First-principles data

Task: estimate the DFT-HSE06 result for Ca2SnBiN (No. 123).
Answer: calculated bandgap 0.0 eV

Task: estimate the DFT-HSE06 result for Ba2MgZnSb4 (I-4m2).
Answer: calculated bandgap 0.0 eV

Task: estimate the DFT-HSE06 result for Gd(SH)2Br (No. 11).
Answer: calculated bandgap 3.0 eV

Task: estimate the PBEsol+SOC result for WFe2Ni (No. 123) (external pressure of 2.5 GPa).
Answer: calculated bandgap 0.0 eV